Nb2P4O15 (No. 4), S_O defect, 2a site, fractional coordinates 0.16, 0.21, 0.32, growth limit where the defect forms most readily
functional: r2SCAN with HSE06 band edges
remark: further charges may be stable
ΔEf(q = +4) with the Fermi energy at the VBM: -7.58 eV
ΔEf(q = +3) with the Fermi energy at the VBM: -6.84 eV
ΔEf(q = +2) with the Fermi energy at the VBM: -5.20 eV
ΔEf(q = +1) with the Fermi energy at the VBM: -2.25 eV
ΔEf(q = 0) with the Fermi energy at the VBM: 0.27 eV

GeS2 (No. 122), V_Ge defect, at the chemical potential limit most favorable to the defect
functional: r2SCAN with HSE06 band edges
remark: further charges may be stable
ΔEf(q = +2) with the Fermi energy at the VBM: 0.19 eV
ΔEf(q = +1) with the Fermi energy at the VBM: 1.33 eV
ΔEf(q = 0) with the Fermi energy at the VBM: 1.90 eV
ΔEf(q = -1) with the Fermi energy at the VBM: 4.41 eV
ΔEf(q = -2) with the Fermi energy at the VBM: 6.64 eV
ΔEf(q = -3) with the Fermi energy at the VBM: 10.41 eV